compound  space group  functional  E_form [eV/atom]
Ga2AuNb3  #65  DFT-r2SCAN  -0.3
CsLi2Sb  Pmmn  PET-MAD-S 1.6 (machine-learned potential)  -0.7